Task: estimate the r2SCAN+rVV10 with HSE06 band edges result for Se-site As in GaSe (space group P-6m2, hexagonal) (site 2i at 2/3 1/3 0.15, in the growth that favours it most).
Answer: formation energy in the 0 charge state with the Fermi level at the valence band maximum 1.28 eV and formation energy in the -1 charge state with the Fermi level at the valence band maximum 1.34 eV

Task: estimate the HSE06 hybrid DFT result for Ag2HgPbS2Te2 (space group Aem2, orthorhombic) (on the lattice of Ag2HgGeS2Te2).
Answer: computed Eg 0.22 eV

Q: What does r2SCAN with spin–orbit coupling give for n-type carriers in NASICON-type MgTi4(PO4)6 (remark: The electrons are so heavy that they may hop rather than move in bands, which the calculation assumes)?
A: The 300 K Seebeck coefficient when doped to 1e+18 carriers per cubic centimeter is -763 uV/K, the 300 K Seebeck coefficient when doped to 1e+19 carriers per cubic centimeter is -565 uV/K, the 300 K Seebeck coefficient when doped to 1e+20 carriers per cubic centimeter is -366 uV/K and the 300 K Seebeck coefficient when doped to 1e+21 carriers per cubic centimeter is -167 uV/K.

Task: estimate the r2SCAN meta-GGA result for CaY2Sc (space group P4/mmm, tetragonal).
Answer: calcium 3d density of states at the Fermi energy per eV per calcium atom 0.35, yttrium 4d density of states at the Fermi energy per eV per yttrium atom 0.37 and scandium 3d density of states at the Fermi energy per eV per scandium atom 0.34

Q: What does linear response in r2SCAN give for NaCl-type GaTe?
A: The EPC constant λ calculated with r2SCAN is 0.74.

Task: estimate the r2SCAN with HSE06 band edges result for Se-site N in LiAsSe2 (space group Cc, monoclinic) (site 4a at 0.26 0.29 0.28, in the growth that favours it most).
Answer: formation energy with the Fermi level at midgap 2.54 eV

Q: What does r2SCAN meta-GGA give for ordered CaAg2In0.5Ga1.5 (space group P-4m2, tetragonal)?
A: The Vzz at the Ca nucleus is 0.94 ×10²¹ V/m², the (Vxx − Vyy)/Vzz at the Ca site is 0.13, the magnitude of e²qQ/h at the Ca site is 0.930 MHz, the highest Ca NQR frequency is 0.199 MHz, the Vzz at the In nucleus is -6.70 ×10²¹ V/m² and the (Vxx − Vyy)/Vzz at the In site is 0.00.

Task: estimate the r2SCAN+U result for SrV4O9 (space group P4/n, tetragonal).
Answer: thermal pressure coefficient along the a axis at 300 K 1.6 MPa/K, thermal pressure slope ∂Pth/∂T along b at 300 K 1.6 MPa/K and thermal pressure slope ∂Pth/∂T along c at 300 K 1.3 MPa/K

Q: What does DFT (PBEsol) give for LuMn2Sb2 (space group P-3m1, trigonal) (remark: doubtful)?
A: The average volume per atom is 22.1 Å³/atom.

Q: What does r2SCAN meta-GGA give for KB3H8 (space group Cmcm, orthorhombic)?
A: The r2SCAN Eg w/o SOC is 6.22 eV.

Q: What does r2SCAN meta-GGA give for Ca2HfRuO6 (space group P21/c, monoclinic)?
A: The DOS(EF) is 0.082 per eV per atom.

Task: estimate the HSE06 hybrid DFT result for Ac2IF5 (space group Immm, orthorhombic).
Answer: computed Eg 5.78 eV